Computed values

We ran DFT-r2SCAN on Na2PbI4 in Cmmm and found that its electron effective mass m* is 0.48 m₀.

When RhSbO4 in I41md is calculated with DFT-r2SCAN, the occupation n_4d per Rh atom is 7.2, the barycentre of the filled part of the Rh 4d band referenced to the valence band edge E_v is -2.71 eV, the occupation n_5s per Sb atom is 0.7, the barycentre of the filled part of the Sb 5s band referenced to the valence band edge E_v is -9.98 eV, the occupation n_5p per Sb atom is 1.1 and the barycentre of the filled part of the Sb 5p band referenced to the valence band edge E_v is -6.98 eV.

We ran r²SCAN+rVV10 on the (101) facet of C7H6AgF3N4O3S in P21 (outermost layer H, subsurface F (out of CNHF), CNH (out of CNHF) and 2 C, from the bulk band edges) and found that its E_vac − E_CBM is 1.92 eV.

We ran r²SCAN+rVV10 on Ba3SiO5 in I4/mcm and found that its bulk modulus K is 88 GPa.

When CoGeS4 in P1 is calculated with r²SCAN+rVV10 (remark: the magnetic order is undecided), the highest magnetic moment on any atom is 2.31 μ_B, the μ_0M_s is 0.02 T and the absolute DOS spin polarization at E_F is 82 %.

When PbSc3Te6 in R-3 is calculated with DFT-r2SCAN, the E_compound − E_competing phases is 55 meV/atom.

We ran DFT-r2SCAN on BaW2O6 in Cmcm (temperature: 300) and found that its four-phonon (4ph) share of scattering among the phonons responsible for heat transport at room temperature from the Peierls–Boltzmann equation in r2SCAN is 5.8 % and its κ-weighted median phonon MFP (r2SCAN, BTE, 300 K) is 19.5 nm.

We ran DFT-r2SCAN on NaTlP2O6 in C2/c and found that its formation energy per atom is -2.14 eV atom⁻¹.

We ran r²SCAN+rVV10 on cubic Pd3Sn(100)/cubic aluminum antimonide (100) and found that its shortest distance across the interface is 2.40 angstrom and its interface dipole (ID) is -0.384 eV.

When strontium-site lithium (Li_Sr) in SrCaSn in Pnma (in the growth that favours it most) is calculated with r²SCAN with HSE06 band edges, the formation energy with the Fermi level at midgap is 0.74 eV.

We ran DFT-r2SCAN on Hf5Zn in P-62m and found that its softest optical mode frequency at q = 0 (negative if unstable) is 69.33 1/cm.

We ran r²SCAN+rVV10 on NaSnGeCl5 in C2/c and found that its mean atomic volume is 27.9 Å^3/atom.

When CsFeCr2O8 in C2/m is calculated with r²SCAN+U, the b-axis hole mass m_h,b is 2.1 m₀ and the hole mass along the a-axis is 3.4 m₀.

When ZnLi3 in I4/mmm (on the lattice of ZnAl3) is calculated with HSE12, the density of states N(E) averaged over approximately E_F ± 0.2 eV is 0.306 states/eV per atom and the ⟨v_F⟩ is 10.57 10⁵ m/s.

When TaPtCuZn in F-43m is calculated with DFT-PBEsol, the elastic modulus C44 is 87.68 GPa and the polycrystalline Poisson's ratio ν (Hill average) is 0.438.

We ran r²SCAN+U+rVV10 on Ag2NiBr6 in P21/c and found that its mean atomic volume is 26.1 Å^3/atom.

When K2Au2SnTe4 in C222 is calculated with DFT-HSE06, the formation energy per atom is -0.49 eV atom⁻¹.

When B3N2P in Imm2 (+1.2% biaxial strain in the (100) plane) is calculated with MACE-MPA-0 (machine-learned potential), the softest optical mode frequency at q = 0 (negative if unstable) is 282.3 1/cm.

When an ultrathin sheet of MnS2O6F2 in P-3 (2 layers) is calculated with r²SCAN+D3(BJ), the energy of cleavage is 0.18 J m⁻².

When SrLaTi2O6 in Pc is calculated with DFT-HSE06, the calculated E_g^dir is 1.25 eV.

When Mo3CoB3 in Cmcm is calculated with DFT-r2SCAN, the real dielectric function ε_1(633 nm) is -2.8 and the absorptive part ε_2 of the complex permittivity for 633 nm light is 30.

We ran r²SCAN+U on Cs3Cd2PuCl9 in P-3m1 and found that its minimum Cd–Cl interatomic distance is 2.64 angstrom, its minimum Pu–Cl interatomic distance is 2.78 angstrom and its minimum Cs–Cl interatomic distance is 3.74 angstrom.

When Pm-3m MgAg(111) on R-3m NaYS2(0001) is calculated with r²SCAN+rVV10 (remark: this method failed a lab check: work of separation), the work of interfacial separation is 0.76 J m⁻².

We ran r²SCAN+U on Li3TiV4O8 in C2/m and found that its net magnetic moment μ is 0.00 μB per atom.